First-principles data

Calculations on rhombohedral Ga4 Li3 Sb1 Te6 (space group R3, no. 146) with r²SCAN yield a volume of the unit cell (hexagonal axes, Z = 3) of 1247 Å³.

Calculations on β-Y2Si2O7 (space group C2/m) with SevenNet-l3i5 (machine-learned potential) yield a volume of the unit cell of 295.4 Å³, a number of atoms in the cell of 22 and a volume per atom of 13.43 Å³.

Calculations on Al1 N1 with GGA-PBEsol yield a volume of the unit cell (4 atoms) of 42.14 Å³.

Calculations on rhombohedral Ba1 O6 Ti1 Y2 (space group R3, no. 146) with r²SCAN yield a volume of the unit cell (hexagonal axes, 240 atoms) of 3322 Å³.